Computed values

Calculations on monoclinic La<sub>6</sub>IrRhO<sub>14</sub> (No. 12) with BLYP (remark: doubtful: it includes the strain energy of another functional's geometry) yield an E<sub>mix</sub> (ref. La<sub>3</sub>IrO<sub>7</sub> and La<sub>3</sub>RhO<sub>7</sub>, both Cmcm) of -7.939 meV/atom.